Simulation summary

Task: estimate the r²SCAN result for Sc4CoCu2Zn (space group R-3m, no. 166).
Answer: cell volume (hexagonal axes, Z = 3) 408.2 Å³ and volume per atom 17.01 Å³

Task: estimate the PET-OMat-S (machine-learned potential) result for MgNiCo4O8 (space group F-43m, no. 216).
Answer: unit cell volume 538.6 Å³ and number of atoms in the cell 56

Task: estimate the RPBE result for AlGaSb2 (space group P3m1, no. 156).
Answer: unit cell volume (4 atoms) 123.8 Å³

Task: estimate the rVV10 result for Na2CdGe2Se6 (space group Cc, no. 9).
Answer: cell volume V 1242 Å³, number of formula units Z 4 and volume per atom 28.22 Å³

Task: estimate the LDA result for ZrFeRhGa (space group F-43m, no. 216).
Answer: volume of the conventional unit cell 223.2 Å³ and number of formula units Z 4

Task: estimate the r²SCAN result for TiNbSb (space group Pnma, no. 62).
Answer: unit-cell volume 231.0 Å³, number of formula units Z 4 and volume per atom 19.25 Å³

Task: estimate the r2SCAN+U result for SrMnF5 (space group C2/c, no. 15).
Answer: unit cell volume (28 atoms) 450.2 Å³ and volume per atom 16.08 Å³

Q: What does HSE06+D3 give for C2N4S2 (space group C2/m, no. 12)?
A: The volume of the conventional unit cell (Z = 2) is 243.2 Å³.

Q: What does r2SCAN+U+rVV10 give for Mn2Sn2O5 (space group P-1, no. 2)?
A: The unit-cell volume (Z = 8) is 994.3 Å³ and the volume per atom is 13.81 Å³.

Q: What does r²SCAN give for CaGdIr2H4 (space group Amm2, no. 38)?
A: The cell volume V (16 atoms) is 203.0 Å³.

Q: What does GGA-PBEsol give for HfZr3N (space group Pm-3m, no. 221)?
A: The unit cell volume is 91.18 Å³ and the number of formula units Z is 1.

Q: What does r²SCAN give for AlSi2C2N (space group P6_3mc, no. 186)?
A: The conventional cell volume (12 atoms) is 124.3 Å³.

Q: What does r2SCAN+rVV10 give for Cs2CaCl4 (space group Pbam, no. 55)?
A: The volume of the unit cell is 485.1 Å³ and the number of atoms in the cell is 14.

Q: What does PET-MAD-S 1.6 (machine-learned potential) give for Pb2CdSnTe4 (space group Imm2, no. 44)?
A: The unit cell volume (Z = 4) is 1049 Å³ and the volume per atom is 32.79 Å³.

Q: What does r2SCAN+rVV10 give for AgSi2P3 (space group Cmc2_1, no. 36)?
A: The conventional cell volume is 462.7 Å³ and the number of atoms in the cell is 24.

Task: estimate the GGA-PBEsol result for HfRhP (space group F-43m, no. 216).
Answer: cell volume V (12 atoms) 205.2 Å³

Task: estimate the r2SCAN+U result for ZnNiO2 (space group Fd-3m, no. 227).
Answer: conventional cell volume 604.8 Å³ and number of formula units Z 16

Q: What does rev-vdW-DF2 give for In2NbMoS4 (space group P-6m2, no. 187)?
A: The unit cell volume (Z = 1) is 168.0 Å³.

Q: What does r2SCAN+SOC give for La2PdCu (space group P4/mmm)?
A: The volume of the conventional unit cell is 97.97 Å³, the number of atoms in the cell is 4 and the volume per atom is 24.49 Å³.

Task: estimate the GGA-PBEsol result for SrHg (space group Pm-3m, no. 221).
Answer: unit cell volume (Z = 1) 60.48 Å³ and volume per atom 30.24 Å³

Task: estimate the r²SCAN result for WNb (space group Cmmm, no. 65).
Answer: volume of the conventional unit cell (4 atoms) 67.07 Å³

Q: What does SevenNet-l3i5 (machine-learned potential) give for post-perovskite Ga2O3?
A: The unit cell volume (20 atoms) is 193.4 Å³ and the volume per atom is 9.672 Å³.

Q: What does r2SCAN+rVV10 give for YBiTe6 (space group Amm2, no. 38)?
A: The unit cell volume is 490.9 Å³ and the number of atoms in the cell is 16.

Q: What does HSE give for WV2 (space group Fd-3m, no. 227)?
A: The unit-cell volume is 333.3 Å³ and the number of atoms in the cell is 24.

Q: What does r2SCAN+rVV10 give for Cs2BeTiTe4 (space group Fddd)?
A: The unit cell volume (Z = 8) is 2465 Å³.

Q: What does MACE-MPA-0 (machine-learned potential) give for W4MoC5 (space group Cm)?
A: The unit-cell volume (20 atoms) is 204.9 Å³.

Task: estimate the r²SCAN result for KNaLi4O3 (space group I4mm, no. 107).
Answer: volume of the conventional unit cell (Z = 2) 191.0 Å³ and volume per atom 10.61 Å³

Task: estimate the r²SCAN result for NbCr3C2N2 (space group C2/m, no. 12).
Answer: volume of the conventional unit cell (Z = 2) 143.2 Å³

Task: estimate the PET-OMat-S (machine-learned potential) result for Zr3Sn3N8 (space group R-3m).
Answer: unit cell volume (hexagonal axes) 579.5 Å³ and number of atoms in the cell 42

Q: What does OFR2 give for CaMgLaAg (space group F-43m, no. 216)?
A: The volume of the unit cell is 441.0 Å³ and the number of formula units Z is 4.

Q: What does rev-vdW-DF2 give for V2WMoS8 (space group P-6m2)?
A: The conventional cell volume is 209.7 Å³ and the number of atoms in the cell is 12.

Task: estimate the HSE06+D3 result for BiSbSe3 (space group R3m, no. 160).
Answer: unit cell volume (hexagonal axes, 15 atoms) 394.8 Å³ and volume per atom 26.32 Å³